Computed values

Calculations on La5Mg4Cu in P4/mmm with DFT (r2SCAN) yield an electrons per atom (filled shells, La 5d) of 2.7, a band centre from the Fermi level (filled shells, La 5d) of -1.23 eV, an electrons per atom (filled shells, La 4f) of 0.1, a band centre from the Fermi level (filled shells, La 4f) of -0.79 eV, an electrons per atom (filled shells, Cu 3d) of 9.7 and a band centre from the Fermi level (filled shells, Cu 3d) of -2.95 eV.

With DFT (r2SCAN), we obtain for Mg3Pd2As2 in Pbcm an electrons per atom (filled shells, Pd 4d) of 9.5, a band centre from the Fermi level (filled shells, Pd 4d) of -3.50 eV, an electrons per atom (filled shells, As 4s) of 1.7, a band centre from the Fermi level (filled shells, As 4s) of -11.71 eV, an electrons per atom (filled shells, As 4p) of 4.5 and a band centre from the Fermi level (filled shells, As 4p) of -3.80 eV.